Computed values

alpha-GeSe, gap: HSE06, wavelength: 589, thickness: 500 by r2SCAN+D4 => calculated Kane energy EP of the lowest direct interband transition 0.11 eV
CaS(100) covered by LaOBr(001) by r2SCAN+rVV10 => work of separation 0.467 J/m2, shortest film–substrate distance 3.00 Å, interface dipole potential step ΔV 0.244 eV
BiSb3Te3S3 (space group Cm) by HSE06 + spin-orbit coupling => Seebeck coefficient α (undoped, direction of maximum σ, T = 300 K) -94 μV K⁻¹, Seebeck coefficient α (undoped, direction of maximum σ, T = 600 K) -69 μV K⁻¹, Seebeck coefficient α (undoped, direction of maximum σ, T = 900 K) -60 μV K⁻¹, S (undoped, second-best conducting axis, 300 K) -126 μV K⁻¹, S (undoped, second-best conducting axis, 600 K) -87 μV K⁻¹, S (undoped, second-best conducting axis, 900 K) -77 μV K⁻¹
double perovskite Ba2CaTeO6, calcium vacancy by r2SCAN with HSE06 band edges => unpaired electron count at charge -1 1, unpaired electron count at charge -2 0.00
C6H2O2F4 (space group P21/c) by r2SCAN+rVV10 => hull distance 317 meV/atom, cohesive energy of the solid 5.12 eV atom⁻¹, crystallographic density Dx 2.13 g/cc
AgMgGaSe3 (space group Cm, monoclinic) by HSE06 + spin-orbit coupling => Seebeck coefficient α (undoped, direction of maximum σ, T = 900 K) -214 μV K⁻¹, S (undoped, second-best conducting axis, 900 K) -672 μV K⁻¹, Seebeck coefficient α without doping (third most conductive axis, T = 900 K) -741 μV K⁻¹
MgC2 (space group P42/mnm) by r2SCAN meta-GGA => conduction-band effective mass 0.44 m0
InGaBP3 (space group P3m1, trigonal), uniaxially strained by -3% along [0001] by DFT (PBEsol) => lowest optical phonon frequency at Γ (imaginary shown as negative) 50.57 cm^-1, average κL at 300 K 6.109 W/m-K, in-plane (⊥ c) lattice thermal conductivity at 300 K 6.418 W/m-K, c-axis phonon thermal conductivity κph at T = 300 K 5.489 W/m-K, isotropic average of the lattice thermal conductivity tensor at 300 K in the absence of isotopic disorder 6.149 W/m-K
ZnO(10-10) covered by LaTe(100) by r2SCAN+rVV10 (remark: this method failed a lab check: work of separation) => work of separation 1.29 J/m2
Rb2LaPmSe4 (space group P2/m) by r2SCAN+rVV10 (remark: 4f levels left out) => hull distance 2 meV/atom, crystallographic density Dx 4.89 g/cc
Mg3BiSb (space group P3m1, trigonal), 300 K by r2SCAN+rVV10 => ω at 50% κph accumulation (100 nm grains) 45 cm^-1, ω at 90% κph accumulation (100 nm grains) 189 cm^-1
VMo4Ir5 (space group P4/mmm, tetragonal) by r2SCAN meta-GGA => absorptive part of the interband relative permittivity at 3 eV 28, absorptive part of the interband relative permittivity at 5 eV 14